Calculated properties

DFT-r2SCAN predicts that VO(AsO4) (P21/c) has a unit cell volume (Z = 4) of 340.8 Å³ and a volume per atom of 12.17 Å³.
DFT-PBEsol gives Y2GaN3 (P3m1) a unit cell volume of 187.8 Å³ and a number of atoms in the cell of 12.
r2SCAN+rVV10 predicts that KSrCeSbO6 (F-43m) has a unit cell volume (40 atoms) of 584.4 Å³ and a volume per atom of 14.61 Å³.
N12 gives La2Rh4PtBi3 (P-4m2) a unit cell volume of 216.8 Å³, a number of formula units Z of 1 and a volume per atom of 21.68 Å³.
DFT-PBE predicts that HfSi (hafnium monosilicide) (Cmmm) has a unit cell volume (4 atoms) of 71.17 Å³.
PET-OMat-S (machine-learned potential) gives VTiSiC3 (P3m1) a unit cell volume (Z = 1) of 70.66 Å³.
DFT-PBEsol gives Mg3Rh3Ge (R-3m) a unit cell volume (hexagonal axes) of 332.5 Å³ and a number of formula units Z of 3.
r2SCAN+D3(BJ) gives C16H11N3 (P-1) a unit cell volume (Z = 2) of 570.9 Å³.
DFT-r2SCAN predicts that 4H-zinc sulphide has a unit cell volume (8 atoms) of 156.5 Å³.
CHGNet 0.3.0+D3(BJ) (machine-learned potential) gives LaYO3 (lanthanum yttrium oxide) (P3m1) a unit cell volume of 74.76 Å³, a number of atoms in the cell of 5 and a volume per atom of 14.95 Å³.
PBEsol+D3(BJ)-ATM predicts that Ti2IrAl8 (P4/mmm) has a unit cell volume (Z = 1) of 169.4 Å³.
SevenNet-0 (machine-learned potential) gives Ba2CdF6 (Immm) a unit cell volume (18 atoms) of 329.0 Å³ and a volume per atom of 18.28 Å³.
r2SCAN+rVV10 gives HgZn4Te5 (P3m1) a unit cell volume of 587.6 Å³ and a number of formula units Z of 2.
DFT-r2SCAN gives Ni2FeS4 (Fd-3m) a unit cell volume of 895.4 Å³ and a number of formula units Z of 8.
DFT-r2SCAN predicts that La4Mg2Be3Si5 (Amm2) has a unit cell volume (Z = 2) of 584.4 Å³ and a volume per atom of 20.87 Å³.
DFT-r2SCAN gives TlRbHgTe (F-43m) a unit cell volume of 577.1 Å³, a number of atoms in the cell of 16 and a volume per atom of 36.07 Å³.